{"compound": "monoclinic Ca₃Pt₇Si₄", "space_group": "No. 12", "method": "DFT (r2SCAN)", "unscreened Drude plasma energy [eV]": 2.94, "lowest unscreened intraband plasma energy over electric-field directions [eV]": 2.56, "lowest volume plasmon energy Ep [eV]": 16.84, "−ε1/ε2 at 633 nm": 0.05, "solar absorptivity of the opaque material [%]": 45, "visible transmittance T_vis at a film thickness of 10 nm [%]": 29}
{"compound": "Hf3ZrSe8", "space_group": "R-3m", "method": "v2-sregTM", "harmonic average of the effective mass of holes over crystal directions [mₑ]": 0.275}
{"compound": "cobalt triantimonide skutterudite", "system": "neutral Sb monovacancy, Sb-rich", "method": "DFT (r2SCAN)", "unrelaxed formation energy E_f [eV]": 3.26, "change in total magnetic moment [Bohr magnetons]": 1}
{"compound": "tetragonal NiAuZn₆", "space_group": "No. 123", "method": "DFT (r2SCAN)", "average volume per atom [A^3/atom]": 14}
{"compound": "tetragonal MgIrAl₅", "space_group": "No. 123", "method": "DFT (r2SCAN)", "electronic density of states N(EF) with SO coupling [per eV per atom]": 0.29, "atomization energy per atom with SOC [eV atom⁻¹]": 4.10}
{"compound": "rhombohedral CmI₃", "space_group": "No. 148", "method": "r2SCAN+rVV10", "electron DOS effective mass [mₑ]": 26, "Nc at 300 K [cm^-3]": 3.3e+21, "spacing of the two lowest conduction bands in the spin channel of the CBM [eV]": 0.01, "hole mass [mₑ]": 1.2, "valence band DOS mass [mₑ]": 1.7, "effective valence band density of states (300 K) [cm^-3]": 5.7e+19}
{"compound": "tetragonal Er₂Au₂Sn", "space_group": "No. 136", "method": "DFT (r2SCAN)", "Sn-site Vzz [×10²¹ V/m²]": 4.40, "(Vxx − Vyy)/Vzz at the Sn site": 0.00}
{"compound": "monoclinic Y₆CoCu₅", "space_group": "No. 12", "method": "DFT (r2SCAN)", "a [Å]": 8.428, "unit-cell edge length b [Å]": 14.58, "c-axis lattice parameter [Å]": 4.866}
{"compound": "hexagonal Sc₅Si₃(0001)/cubic CaF₂(111) stack", "method": "r2SCAN+rVV10", "remark": "this method failed a lab check: work of separation", "ideal work of separation (W_sep) [J/m²]": 0.80}
{"compound": "orthorhombic Y₂RhSi", "space_group": "No. 38", "method": "r2SCAN with the coupling to phonons", "r2SCAN Sommerfeld coefficient [mJ/(mol K²)]": 7.80}
{"compound": "orthorhombic Sr₂Pd₅Ga₅", "space_group": "No. 47", "method": "DFT (r2SCAN)", "color coordinate L*": 80, "a* coordinate in CIELAB color space": 4, "b*": 8, "CIELAB chroma C*": 8}
{"compound": "orthorhombic Sr₂CaAsN", "space_group": "No. 74", "system": "hole transport", "method": "r2SCAN with spin–orbit coupling", "remark": "The undoped crystal's own electrons and holes change the coefficient by 10 μV/K or more up to 10¹⁸ per cm³ at 900 K, and the second set's often at heavier doping and lower temperature too. Those values hang on the gap, and on giving electrons and holes the same relaxation time. r2SCAN usually makes a gap too narrow. HSE06 gives these bands a gap of 1.09 eV", "900 K Seebeck coefficient when doped to 1e+18 carriers per cubic centimeter [μV/K]": 341, "900 K Seebeck coefficient when doped to 1e+19 carriers per cubic centimeter [μV/K]": 437, "900 K Seebeck coefficient when doped to 1e+20 carriers per cubic centimeter [μV/K]": 265, "900 K Seebeck coefficient when doped to 1e+21 carriers per cubic centimeter [μV/K]": 140}
{"compound": "YMo₀.₅Mn₀.₅B₄", "space_group": "No. 55", "system": "random-alloy phase", "method": "DFT (r2SCAN)", "average Mo–Mo nearest-neighbor distance [Å]": 2.48, "average Mo–Mn nearest-neighbor distance [Å]": 2.51, "average Mo–B nearest-neighbor distance [Å]": 2.35, "average Mn–Mn nearest-neighbor distance [Å]": 2.57, "average Mn–B nearest-neighbor distance [Å]": 2.31}
{"compound": "tetragonal Ti₃Ni₂Pd", "space_group": "No. 123", "method": "DFT (r2SCAN)", "unscreened Drude plasma energy [eV]": 3.41, "lowest unscreened intraband plasma energy over electric-field directions [eV]": 1.44, "lowest volume plasmon energy Ep [eV]": 13.47, "solar absorptivity of the opaque material [%]": 42, "visible transmittance T_vis at a film thickness of 10 nm [%]": 33, "spectral width of the hyperbolic regime [eV]": 0.00}
{"compound": "monoclinic Ba₂CaO₃", "space_group": "No. 15", "method": "DFT (r2SCAN)", "lowest optical phonon frequency at Γ (imaginary shown as negative) [cm^-1]": 46.94, "⟨ε∞⟩": 3.707, "n_avg (long-wavelength limit, mean over directions)": 1.925}
{"compound": "tetragonal NbVN", "space_group": "No. 129", "method": "DFT (PBEsol)", "ΔEf [eV atom⁻¹]": -1.0}